First-principles data

| formula | space group | method | result |
|---|---|---|---|
| Cu2HgO4 | No. 88 | r2SCAN+U | unit cell volume (Z = 4) 310.2 Å³ |
| Rh2CuSi | No. 225 | HSE06 | unit cell volume (Z = 4) 198.0 Å³ |
| Nb2Sn2S5Se3 | No. 8 | LDA | unit cell volume (24 atoms) 529.8 Å³; volume per atom 22.07 Å³ |
| Li6Ag2B | No. 225 | optB86b-vdW | unit-cell volume 558.2 Å³; number of formula units Z 4 |
| InAl2Ga3PAs5 | Cm | GFN1-xTB (tight binding) | volume of the conventional unit cell (Z = 2) 555.9 Å³; volume per atom 23.16 Å³ |
| K2MgH4 | I4/mmm | HSE06+D3 | unit cell volume 203.1 Å³; number of atoms in the cell 14 |
| TlCuFe2Se4 | No. 144 | HSEsol | unit cell volume 574.1 Å³; number of formula units Z 3; volume per atom 23.92 Å³ |
| Ni4CuAgAl2 | No. 65 | LDA | conventional cell volume (Z = 2) 184.9 Å³ |
| Nb3WCo12 | No. 123 | PET-OMat-S (machine-learned potential) | volume of the conventional unit cell (16 atoms) 191.5 Å³; volume per atom 11.97 Å³ |
| SnGe | R-3m | LDA | unit-cell volume (hexagonal axes) 326.8 Å³; number of formula units Z 6 |
| Hg2SeTe | No. 43 | MACE-MPA-0 (machine-learned potential) | cell volume 1090 Å³; number of atoms in the cell 32; volume per atom 34.05 Å³ |
| Zn2CdO3 | No. 36 | PBEsol | unit cell volume 312.7 Å³; number of formula units Z 4 |
| Cs3ZnMn2Cl9 | No. 160 | r2SCAN+U+rVV10 | conventional cell volume (hexagonal axes) 1206 Å³; number of atoms in the cell 45 |
| Cs3KAu3 | No. 12 | r²SCAN | unit cell volume 1302 Å³; number of atoms in the cell 28; volume per atom 46.50 Å³ |
| CoPSe | No. 198 | PBEsol | unit cell volume 168.3 Å³; number of atoms in the cell 12 |
| Cd3STe2 | I4/mmm | MACE-MPA-0 (machine-learned potential) | cell volume (Z = 2) 324.0 Å³ |